Simulation summary

crystal  space group  system  functional  remark  result  measured
orthorhombic HgTmCsS₃  Cmcm  -  HSE06  4f levels left out  computed least direct gap 3.06 eV; computed band gap with spin-orbit coupling 3.04 eV  -
hexagonal chromium arsenide  P6₃/mmc  (101̄1) face, top layer half a layer of Cr, then As  r²SCAN  -  work function 4.32 eV  -
InGaS3  P61  -  r²SCAN+rVV10  -  formation energy -0.80 eV per atom  -
BaCu4S3  Cmcm  -  r²SCAN + SOC  The undoped crystal's own electrons and holes change the coefficient by 10 μV/K or more up to 10¹⁸ per cm³ at 300 K, up to 10¹⁹ at 600 K and up to 10²⁰ at 900 K, and the second set's often at heavier doping and lower temperature too. Those values, of which some even have their sign reversed, hang on the gap, and on giving electrons and holes the same relaxation time. r2SCAN usually makes a gap too narrow. HSE06 gives these bands a gap of 0.88 eV  undoped Seebeck coefficient with scattering by density of states (300 K) -272 μV/K; undoped Seebeck coefficient with scattering by density of states (600 K) -167 μV/K; undoped Seebeck coefficient with scattering by density of states (900 K) -131 μV/K  -
ZrTi3S8  R-3m  -  GGA-PBEsol  -  lowest optical phonon at the zone centre (negative if imaginary) -51.87 cm⁻¹  -
ilmenite-type sodium manganese trichloride  -  -  r²SCAN+U  -  energy above hull 5 meV/atom; density 2.61 g/cm³  density = 2.62 g/cm³ (ilmenite type, 293 K, immersion in toluene)
monoclinic PuBe₂CsF₈  C2  -  r²SCAN+U  -  magnetic moment 0.42 μB per atom  -
Cs3Na2PuCl9  P-3m1  -  r²SCAN+rVV10  -  nearest neighbours (Pu–Cl) 2.59 Å; nearest neighbours (Na–Cl) 2.60 Å; nearest neighbours (Cs–Cl) 3.44 Å  -
Ta2V3W  R-3m  -  HSE06  -  formation energy -0.23 eV per atom  -
monoclinic NpRb₃Se₄  P2/c  -  HSE06  -  computed least direct gap 1.07 eV  -
orthorhombic SnGaInAg  Pmm2  -  r²SCAN  -  interband ε2 (0.5 eV) 97; interband ε2 (0.75 eV) 78; interband ε2 (1 eV) 57; interband ε2 (1.25 eV) 53; interband ε2 (1.5 eV) 43; interband ε2 (2 eV) 20  -
Pb(001) on TaN(10−10) (tungsten carbide structure)  -  -  r²SCAN+rVV10  -  work of separation 0.780 J/m²; work of adhesion (at most twice the metal's surface energy) 0.777 J/m²; contact angle 48.3 degrees; spacing 2.55 Å  -
triclinic Au₂Sb₃Xe₂F₁₉  P1̄  -  r²SCAN+rVV10  -  field gradient Vzz (Xe) 86.8 ×10²¹ V/m²; field gradient's asymmetry (Xe) 0.06; quadrupole coupling size (Xe) 239 MHz; highest NQR line (Xe) 120 MHz  -
rhombohedral Zn₇Ag₂Sc₃  R3̄m  -  r²SCAN  -  absorption of a small sphere in water (400 to 700 nm) 24 μm²/μm³; absorption of a small sphere in water (700 to 1350 nm) 5.0 μm²/μm³  -
I4/mmm In(101) on C2/m NiPS3(001)  -  -  r²SCAN+rVV10  this method failed a lab check: work of separation  work of separation 0.40 J/m²  -
BaCuF4  I4/mcm  -  r²SCAN  -  hole mass (in the ab plane) 14 m_e  -
monoclinic MgSc₃N  Cm  -  r²SCAN  -  volume 19.1 Å³ per atom  -
hexagonal In₆Pd₄Ba  P6̄m2  -  r²SCAN  -  electrons per atom (filled shells, In 5p) 2.0; band centre from the Fermi level (filled shells, In 5p) -3.15 eV  -
monoclinic strontium pyrotantalate  C2/m  -  r²SCAN  -  computed least direct gap slope with log volume -1.44 eV; hydrostatic bulk modulus 87.8 GPa  -
Pmc21 ScAlN2(110) [wurtzite (10-10)] on F-43m InAs(110)  -  -  r²SCAN+rVV10  -  work of separation 0.834 J/m²; shortest distance across 1.98 Å; interface dipole -1.95 eV  -
tetragonal Ni₂PdTa  P4/mmm  -  r²SCAN  -  formation energy -0.19 eV per atom  -
rhombohedral Pt₆MgLa₂B  R3̄m  -  r²SCAN  -  unscreened plasma energy of free electrons 2.88 eV; least unscreened plasma energy over polarisations 1.74 eV; lowest plasmon 12.67 eV; sunlight absorbed by an opaque piece 48 %; daylight through a 10 nm film 23 %; width of hyperbolic range 0.00 eV  -
vacancy-ordered double perovskite Cs2TeBr6  Fm-3m  holes  HSE06 + SOC  -  highest power factor over relaxation time (300 K) 20 ×10¹⁰ W/(m K² s); highest power factor over relaxation time (600 K) 28 ×10¹⁰ W/(m K² s); highest power factor over relaxation time (900 K) 31 ×10¹⁰ W/(m K² s)  -
cubic molybdenum trifluoride  Pm3̄m  -  r²SCAN+U shifted to the HSE06 gap  -  onset of direct absorption at 10 per μm 5.06 eV; direct absorption at 589 nm 0.00 per μm; efficiency of an ideal solar cell 0.5 μm thick by direct absorption 0.0 %  -